First-principles data

B2Ir3Y (space group P6/mmm) was studied in r²SCAN, where its cell volume V (6 atoms) equals 80.18 Å³ and its volume per atom equals 13.36 Å³.